DFT results

crystal & symmetry & system & method & total magnetization of the cell [Bohr magnetons] & largest local spin magnetic moment μ$_{spin}$ [Bohr magnetons] \\
\hline
MnS & R-3m & Cu substituting for Mn, 1 in 14 & RPBE & 4 & 4.085 \\